Simulation summary

HSE06, with the vacuum from r2SCAN+rVV10 predicts that the (001) surface plane of TlBi2B5O12 in #62 has an E_vac − E_CBM (HSE06, most stable face) of 4.83 eV.